First-principles data

crystal	space group	method	ΔE_mix vs. I41/amd HfSiO4 and I41/amd ZrSiO4 [meV per atom]
tetragonal Hf1 O8 Si2 Zr1	I-4m2	PET-MAD-S 1.6+D3(BJ) (machine-learned potential)	-0.087